Computed values

LAK run on Pb4GeSe4Te (R3m) (remark: doubtful) finished: hole mass (harmonic mean over directions) = 0.126 m_e
DFT-PBEsol run on Cl₅CoLa₄ (C2/m) finished: bulk modulus = 12 GPa
DFT-PBEsol run on GeO₈P₂Sr (C2/m), +1% uniaxial strain along [010], other dimensions held finished: energy relative to the unstrained cell = 0.991 meV/atom, uniaxial stress, positive in tension = 2.577 GPa
DFT (r2SCAN) run on AgF₁₁Ir₂ (I4/mcm) finished: field gradient Vzz (Ag) = 2.76 ×10²¹ V/m², field gradient's asymmetry (Ag) = 0.00
DFT (r2SCAN) run on Au₃Mg₄Sn (R-3m) finished: colour CIELAB (L*) = 95, colour CIELAB (a*) = -1, colour CIELAB (b*) = 3, colour CIELAB (C*) = 4
r2SCAN+rVV10 run on Ge4SeS3 (Pm) finished: density = 4.17 g/cm³
AM05 run on Ag₃CuHg₂S₈Si₂ (P1), at 1.5 GPa finished: hole mass (harmonic mean over directions) = 0.722 m_e
DFT-PBEsol run on Be₁₂Ti (C2/m), point defect V_Be⁰ (12-fold site), 26-atom cell (remark: doubtful: it relaxed to a cell whose proportions differ from the given one's by over 8%) finished: density of states within about 0.4 eV of the Fermi level = 0.222 states/eV per atom